When Rh2Zn in I4/mmm is calculated with r²SCAN, the unit cell volume is 81.91 Å³ and the number of formula units Z is 2.
When TeO2 in Aea2 is calculated with HSE06+D3(BJ), the unit cell volume (12 atoms) is 165.5 Å³.
We ran r²SCAN on BeMgCd2Te4 in P-42m and found that its unit cell volume (8 atoms) is 250.8 Å³.
We ran r2SCAN+rVV10 on RaSr2Bi2 in P-3m1 and found that its unit cell volume (Z = 1) is 228.3 Å³.
When PtGe2 in Fm-3m is calculated with LDA, the unit cell volume is 210.9 Å³ and the number of atoms in the cell is 12.
When cubic CsAl₂I₆F in No. 205 is calculated with r²SCAN, the unit cell volume is 1895 Å³ and the number of formula units Z is 4.
We ran r2SCAN+U on tondiite (Cu₃Mg(OH)₆Cl₂) and found that its unit cell volume (hexagonal axes) is 564.8 Å³ and its number of formula units Z is 3.
We ran SevenNet-l3i5 (machine-learned potential) on monoclinic V-Mo compound V₄Mo₅ in No. 12 and found that its unit cell volume is 264.5 Å³ and its number of formula units Z is 2.
When monoclinic Ga₂GeSiO₇ in No. 8 is calculated with PBEsol, the unit cell volume (Z = 2) is 238.9 Å³.
When MgFeGe(PO4)3 in R3c is calculated with r2SCAN+U, the unit cell volume (hexagonal axes, 108 atoms) is 1254 Å³.
When tetragonal Sr₂Ag₂NiO₂Se₂ in No. 139 is calculated with r²SCAN (remark: doubtful), the unit cell volume is 325.7 Å³ and the number of formula units Z is 2.
We ran EAM (force field) on hexagonal Ti-Cu-Au compound TiCuAu in No. 191 and found that its unit cell volume (Z = 4) is 195.3 Å³ and its volume per atom is 16.28 Å³.
We ran PBE on rhombohedral gallium scandium arsenide (GaScAs₂) in No. 160 and found that its unit cell volume (hexagonal axes, Z = 3) is 317.1 Å³ and its volume per atom is 26.42 Å³.
We ran PET-OMAD-S (machine-learned potential) on tetragonal SnPb₄S₂Te₃ in No. 107 and found that its unit cell volume (20 atoms) is 600.9 Å³.
When hexagonal Ca-Mg-In-Ga compound Ca₃Mg₃In₂Ga in No. 189 is calculated with PET-OMAD-S (machine-learned potential), the unit cell volume (Z = 1) is 229.7 Å³ and the volume per atom is 25.53 Å³.
When VMoCrMn in F-43m is calculated with r²SCAN, the unit cell volume is 210.2 Å³ and the number of formula units Z is 4.